Computed values

HSE06 predicts that F incorporated on the O sublattice in Sc2WO6 (P42/mnm) (Wyckoff position 4f (0.29, 0.29, 0)) (remark: further charges may be stable) has an ε(1+/0) − Ev of 3.31 eV and an Ec − ε(1+/0) of 0.62 eV.

r2SCAN gives ScMoFe (Imma) a bulk modulus B of 129 GPa.